rVV10 run on Mg3Sb2P4 [P-43m, #215] finished: unit-cell volume = 237.7 Å³, number of formula units Z = 1, volume per atom = 26.41 Å³
PET-OMat-S (machine-learned potential) run on MnFe3Pd2Ni2 [P4mm] finished: unit-cell volume (8 atoms) = 102.2 Å³, volume per atom = 12.78 Å³
r²SCAN+rVV10 run on Rb3Cu5Se5 [Cmcm] finished: unit-cell volume (52 atoms) = 1523 Å³
GGA-PBEsol run on Ca3SeTe2 [P-3m1, #164] finished: unit-cell volume (6 atoms) = 174.6 Å³
MACE-MPA-0 (machine-learned potential) run on HfTiMnNi [P4mm] finished: unit-cell volume (Z = 1) = 58.04 Å³
r²SCAN run on PbS2 [Pnnm] finished: unit-cell volume = 168.7 Å³, number of formula units Z = 2, volume per atom = 28.11 Å³
r²SCAN+U run on Fe2GeO5 [P-1, #2] finished: unit-cell volume (32 atoms) = 354.2 Å³
r²SCAN run on TiSiO4 (titanium orthosilicate) [F-43m, #216] finished: unit-cell volume = 492.4 Å³, number of atoms in the cell = 24, volume per atom = 20.52 Å³
MACE-MPA-0 (machine-learned potential) run on NaFeO2 (sodium ferrite) [C2/m, #12] finished: unit-cell volume (8 atoms) = 90.21 Å³, volume per atom = 11.28 Å³
r²SCAN run on Sc2B2N [R-3m] finished: unit-cell volume (hexagonal axes, 15 atoms) = 158.8 Å³
r²SCAN run on Ta3C2P [R3m] finished: unit-cell volume (hexagonal axes) = 226.1 Å³, number of atoms in the cell = 18
vdW-DF3-opt1 run on In7Te [Fm-3m, #225] finished: unit-cell volume (Z = 4) = 872.2 Å³
r²SCAN+rVV10 run on CaHgSn [P63mc] finished: unit-cell volume = 154.9 Å³, number of formula units Z = 2
WC run on B1 indium nitride finished: unit-cell volume (Z = 4) = 100.5 Å³, volume per atom = 12.56 Å³
r²SCAN run on BeAlB [F-43m, #216] finished: unit-cell volume (Z = 4) = 121.3 Å³, volume per atom = 10.11 Å³
r²SCAN run on NaB3C [Pnma, #62] finished: unit-cell volume (Z = 4) = 172.4 Å³, volume per atom = 8.620 Å³